First-principles data

Experimentally, Nb3O2Cl5 (Pnnm) has a density of 4.14 g/cm³ (single crystal, 295 K, X-ray density, single-crystal X-ray diffraction). Nb3O2Cl5 in Pnnm was studied in DFT-r2SCAN, where its energy above hull equals 0.0 meV/atom, its cohesive energy equals 5.10 eV/atom and its density equals 4.06 g/cm³.

BaPbS2 in Amm2 was studied in r2SCAN+rVV10, where its shear modulus equals 25 GPa and its Young's modulus equals 62 GPa.

Within r2SCAN+rVV10 shifted to the HSE06 gap, CsK3Se2 in Pmc21 is found to have an onset of direct absorption at 1 per μm of 3.16 eV, a calculated onset above band gap of 0.14 eV, an onset of direct absorption at 10 per μm of 4.01 eV, a direct absorption at 589 nm of 0.00 per μm and an efficiency of an ideal solar cell 0.5 μm thick by direct absorption of 3.1 %.

AuGaS2 in R-3m was studied in DFT-r2SCAN, where its shear modulus equals 24.9 GPa, its Young's modulus equals 67.8 GPa, its Poisson ratio equals 0.36, its density equals 6.81 g/cm³, its hydrostatic bulk modulus equals 72.4 GPa and its universal anisotropy index equals 9.8.

FeRhPtZn in F-43m was studied in DFT-r2SCAN, where its mean Bader basin volume (Fe) equals 9.9 Å³, its mean Bader basin volume (Rh) equals 16.0 Å³, its mean Bader basin volume (Pt) equals 18.7 Å³ and its mean Bader basin volume (Zn) equals 10.2 Å³.

KPrS2 in R-3m was studied in DFT-HSE06 (remark: 4f levels left out), where its calculated band gap equals 3.1 eV.

Within GW (G0W0@r2SCAN), CsAs4F13 in I-4 is found to have a calculated least direct gap of 9.39 eV, a quasiparticle weight at valence top of 0.81, a quasiparticle weight at conduction bottom of 0.85, a calculated band gap with spin-orbit coupling of 9.18 eV and a calculated least direct gap with spin-orbit coupling of 9.38 eV.

The Vac_O defect in orthorhombic calcium zirconate in Pnma (4c lattice site at (0.46, 0.25, 0.61) in reduced coordinates) was studied in r2SCAN with HSE06 band edges (remark: further charges may be stable), where its unpaired electrons (charge +2) equals 0.00, its unpaired electrons (charge +1) equals 1 and its unpaired electrons (charge 0) equals 0.00.

C8H6Br2I3S6 in Cmcm was studied in r2SCAN+rVV10, where its field gradient Vzz (Br) equals 85.4 ×10²¹ V/m², its field gradient's asymmetry (Br) equals 0.09, its quadrupole coupling size (Br) equals 637 MHz and its highest NQR line (Br) equals 319 MHz.

Zr2As in P4/nmm was studied in DFT-HSE06, where its lowest optical phonon at the zone centre (negative if imaginary) equals 80.55 cm⁻¹.

Sr2CoRh2 in Immm was studied in DFT-r2SCAN, where its plasma frequency equals 2.39 eV, its rms Fermi velocity equals 2.87 ×10⁵ m/s, its resistivity times mean free path equals 30.0 ×10⁻¹⁶ Ω m², its lowest plasma frequency equals 1.58 eV, its highest plasma frequency equals 3.27 eV and its resistivity times mean free path along best axis equals 17.5 ×10⁻¹⁶ Ω m².

Ni2Cu2Al in I4/mmm (+2% equibiaxial strain in (001)) was studied in DFT-r2SCAN, where its lowest optical phonon at the zone centre (negative if imaginary) equals 164.4 cm⁻¹.